DFT results

Task: estimate the r2SCAN meta-GGA result for Cs3HgSn4 (Pmmn).
Answer: occupation n_5p per Sn atom 2.9 and occupied Sn 5p band centre relative to E_F -2.52 eV

Task: estimate the r²SCAN+rVV10 result for SrPtH2Cl8 (P-1).
Answer: occupation n_5d per Pt atom 8.0, DOS-weighted average of E − E_VBM over occupied Pt 5d states -3.57 eV, occupation n_1s per H atom 0.5, DOS-weighted average of E − E_VBM over occupied H 1s states -5.65 eV, occupation n_3p per Cl atom 5.4 and DOS-weighted average of E − E_VBM over occupied Cl 3p states -2.16 eV

Task: estimate the r²SCAN+rVV10 with HSE06 band edges result for a magnesium-on-scandium substitution in CuScSb2S5 (Cmc2_1) (optimal growth conditions for forming the defect) (remark: further charges may be stable).
Answer: formation energy in the +1 charge state with the Fermi level at the valence band maximum 1.63 eV, formation energy in the 0 charge state with the Fermi level at the valence band maximum 1.16 eV and formation energy in the -1 charge state with the Fermi level at the valence band maximum 1.22 eV

Task: estimate the r2SCAN meta-GGA result for YbPtZn (Pnma).
Answer: electric field gradient (EFG) V_zz at zinc nuclei -2.53 ×10²¹ V/m², quadrupole asymmetry parameter for zinc 0.77, abs(C_Q) for Zn 7.48 MHz and highest pure quadrupole resonance frequency of zinc 2.05 MHz

Task: estimate the HSE06 hybrid DFT result for Rb3Re2O8 (R-3m).
Answer: calculated spin-resolved band gap (one channel) 5.88 eV

Task: estimate the r²SCAN+D4 result for C11H13ClN2O (P-1) (+1.5% uniaxial strain along [100]) (remark: doubtful).
Answer: hole effective mass m_h* harmonically averaged over directions 5.351 m0

Q: What does r2SCAN meta-GGA give for W6MoRe2O24F3 (C2/m)?
A: The density is 6.74 g/cm3, the energy above the convex hull of competing phases is -6 meV per atom, the E_coh per atom is 6.09 eV per atom and the density of states at the Fermi level is 0.22 per eV per atom.

Q: What does r2SCAN meta-GGA give for Sn5As4S (I4/mmm)?
A: The perceptual lightness L* is 87, the a* (CIELAB colour) is -2, the CIELAB b* (+ yellow, − blue) is -1 and the chroma (C*_ab) is 2.

Q: What does r2SCAN meta-GGA give for Si on Y's site next to interstitial H in cubic Y2O3 (Ia-3) (remark: Si_Y–H_i(-2) has rearranged away from the named sites)?
A: The (0/2−) thermodynamic transition level above the valence band edge is 4.14 eV.

Q: What does r2SCAN meta-GGA give for Y2S3 (Pnma) (temperature: 300 K)?
A: The cubic anharmonic force as a percentage of the harmonic force at classical thermal displacements is 15, the four-phonon scattering as a percentage of all scattering of heat-carrying phonons is 5 and the Wigner coherence term as a percentage of total κ_L is 7.

Task: estimate the r2SCAN meta-GGA result for Mg3Pd12Au (P4/mmm).
Answer: density of states at the Fermi level 0.94 per eV per atom

Q: What does r2SCAN meta-GGA give for Cu2IrO6 (Pnnm)?
A: The Cu 3d projected DOS at the Fermi level (states/eV per Cu atom) is 0.64, the Ir 5d projected DOS at the Fermi level (states/eV per Ir atom) is 0.77 and the O 2p projected DOS at the Fermi level (states/eV per O atom) is 0.40.

Q: What does r2SCAN meta-GGA give for wurtzite BeSe (P63mc) (at 600 K)?
A: The cubic anharmonic force as a percentage of the harmonic force at classical thermal displacements is 22, the four-phonon scattering as a percentage of all scattering of heat-carrying phonons is 23 and the Wigner coherence term as a percentage of total κ_L is 0.00.

Q: What does r2SCAN meta-GGA give for Na2SrSn4 (C2/c)?
A: The density is 4.76 g/cm3.

Task: estimate the DFT-LDA result for a neutral S vacancy (site 6 of 8) in TaW2MoS8 (P1) (24-atom cell) (remark: doubtful: the average over energy may be far from the value at the Fermi level itself, and can even change the other way).
Answer: N(E) within ~0.4 eV of E_F 0.174 states/eV per atom

Q: What does r2SCAN meta-GGA give for WTeO6 (R-3)?
A: The occupation n_2p per O atom is 4.9 and the DOS-weighted average of E − E_VBM over occupied O 2p states is -2.42 eV.